DFT results

| Formula | Symmetry | Theory | Remark | Result |
|---|---|---|---|---|
| C4H14O8P2Zn | C2/c | r2SCAN+rVV10 | - | conventional cell volume (Z = 4) 1086 Å³ |
| FeCdO2 | P4/mmm | PBEsol | - | conventional cell volume (4 atoms) 46.30 Å³; volume per atom 11.58 Å³ |
| 312 MAX phase Ti3C2Ge | - | PET-OMAD-S (machine-learned potential) | - | conventional cell volume (12 atoms) 144.0 Å³ |
| chalcopyrite silver aluminum selenide | - | HSE06+D3 | - | conventional cell volume 378.6 Å³; number of atoms in the cell 16; volume per atom 23.66 Å³ |
| Y2AsN | P4/mmm | LAK | - | conventional cell volume (Z = 1) 82.54 Å³ |
| ordered Sn0.5Ge0.5Se | P4/mmm | LDA | - | conventional cell volume (4 atoms) 96.40 Å³; volume per atom 24.10 Å³ |
| Zn3SeTe2 | I-4m2 | MACE-MPA-0 (machine-learned potential) | - | conventional cell volume (12 atoms) 333.3 Å³ |
| SnGe2S3Se3 | P31m | PBE+D3(BJ) | - | conventional cell volume (9 atoms) 198.2 Å³; volume per atom 22.02 Å³ |
| SnCdAsSb | I2_12_12_1 | r2SCAN | - | conventional cell volume (Z = 4) 505.2 Å³ |
| MgSbSe3 | R-3 | LDA | - | conventional cell volume (hexagonal axes, 30 atoms) 749.6 Å³; volume per atom 24.99 Å³ |
| MnAs2O6 | P-31m | N12 | - | conventional cell volume (Z = 1) 92.22 Å³ |
| CaCu3Al2 | Cmcm | r2SCAN | - | conventional cell volume 407.8 Å³; number of atoms in the cell 24 |
| VNaI3 | P6_3/mmc | MACE-MPA-0 (machine-learned potential) | not the ground state | conventional cell volume (Z = 2) 377.7 Å³ |
| NbHfSCl7 | P-1 | r2SCAN+rVV10 | - | conventional cell volume (20 atoms) 520.2 Å³; volume per atom 26.01 Å³ |
| Hg3PbS2Se2 | Fmm2 | r2SCAN | - | conventional cell volume (32 atoms) 957.4 Å³; volume per atom 29.92 Å³ |
| h-boron nitride | - | rVV10 | - | conventional cell volume (Z = 2) 36.54 Å³ |